Simulation summary

Formula, Space group, Theory, Result
Al₈Mg₁₆Ag₇LiTe₃₂, I4̄2m, HSEsol, volume of the conventional unit cell (Z = 2) 4020 Å³
TiMnF₆, Fm3̄m, r2SCAN meta-GGA, unit cell volume 497.0 Å³; number of atoms in the cell 32; volume per atom 15.53 Å³
Ca2SiS4, P21/m, MACE-MPA-0+D3(BJ) (machine-learned potential), volume of the unit cell (Z = 2) 301.3 Å³
SnZrPd₂, Fm3̄m, r2SCANh, volume of the unit cell (16 atoms) 284.8 Å³